First-principles data

Formula & Space group & System & Theory & Remark & Intrinsic resistivity at 300 K [μΩ·cm] \\
\hline
SnVTa & Imma & at the lattice parameters of TaVAl & DFT-r2SCAN & - & 50.1 \\
TiPd2Zn & I4/mmm & - & DFT-r2SCAN & doubtful & 35.4 \\